Calculated properties

formula  space group  functional  result
K4AgBr5  I4  r2SCAN+rVV10  principal component of the electric field gradient at the potassium site -0.76 ×10²¹ V/m²; electric field gradient asymmetry η at the potassium nucleus 0.98; magnitude of e²qQ/h at the K site 1.11 MHz; K NQR frequency ν_NQR (highest line) 0.640 MHz; principal component of the electric field gradient at the silver site 1.94 ×10²¹ V/m²; electric field gradient asymmetry η at the silver nucleus 0.00
Ba2RhIrO6  C2/m  DFT (r2SCAN)  principal component of the electric field gradient at the rhodium site 3.99 ×10²¹ V/m²; electric field gradient asymmetry η at the rhodium nucleus 0.76